DFT results

formula & symmetry & system & functional & remark & (3-/2-) level relative to the valence band maximum [eV] & (3-/2-) level's depth below the conduction band minimum [eV] \\
\hline
Ga2TeS2 & Cc, no. 9 & gallium vacancy (VGa), Wyck. 4a, frac. coords. 0 0.07 0 & r2SCAN+rVV10 with HSE06 band edges & further charges may be stable & 1.93 & 0.60 \\